Calculated properties

With r2SCAN meta-GGA, we obtain for Al3CuRh2 in P4/mmm, tetragonal a unit-cell volume (6 atoms) of 78.71 Å³. Calculations on Sn3Pt2MgSr2 in Cm, monoclinic with GGA-PBEsol yield a unit-cell volume of 381.5 Å³, a number of atoms in the cell of 16 and a volume per atom of 23.84 Å³. With r2SCAN meta-GGA, we obtain for TaW3 in Fm-3m a unit-cell volume (16 atoms) of 261.0 Å³. With rVV10, we obtain for C4H8N3O4P in P1 a unit-cell volume of 189.4 Å³ and a number of formula units Z of 1. With r2SCAN meta-GGA, we obtain for BiHgP in R3m, rhombohedral (remark: doubtful: it relaxed to a cell whose proportions differ from the given one's by over 8%) a unit-cell volume (hexagonal axes) of 273.2 Å³ and a number of formula units Z of 3. Calculations on Ge4Te3S in Pm-3m, cubic with MACE-MPA-0 (machine-learned potential) yield a unit-cell volume of 204.3 Å³ and a number of atoms in the cell of 8. Calculations on Ti2PbBaO6 in Pmm2, orthorhombic with GGA-PBEsol yield a unit-cell volume (Z = 1) of 126.4 Å³ and a volume per atom of 12.64 Å³. With PBE+D3(BJ), we obtain for gold dioxide in Cmcm, orthorhombic a unit-cell volume (12 atoms) of 169.5 Å³ and a volume per atom of 14.13 Å³. Calculations on SnTl2S3 in C2/m, monoclinic with B3LYP yield a unit-cell volume (Z = 4) of 778.6 Å³. Calculations on SnNiCuAg in Pmm2, orthorhombic with PET-OMat-S (machine-learned potential) yield a unit-cell volume of 123.8 Å³ and a number of atoms in the cell of 8. Calculations on BaKBO3 in C2/m, monoclinic with SevenNet-0 (machine-learned potential) yield a unit-cell volume (Z = 4) of 385.6 Å³ and a volume per atom of 16.07 Å³. Calculations on NiZnLa2S5 in P4/ncc, tetragonal with r²SCAN+rVV10 yield a unit-cell volume of 839.9 Å³, a number of atoms in the cell of 36 and a volume per atom of 23.33 Å³. Calculations on Co2Mn3CrP6O24 in P1, triclinic with r²SCAN+U yield a unit-cell volume (36 atoms) of 419.0 Å³. With PBE+U, we obtain for cobaltic fluoride in C2/c, monoclinic a unit-cell volume of 213.1 Å³ and a number of atoms in the cell of 16. With DFT-LDA, we obtain for CaGeP2O8 in C2/m, monoclinic a unit-cell volume of 264.6 Å³ and a number of formula units Z of 2. Calculations on Hf2TiZr3Ge4 in Amm2, orthorhombic with PET-MAD-S 1.6 (machine-learned potential) yield a unit-cell volume of 374.7 Å³ and a number of formula units Z of 2.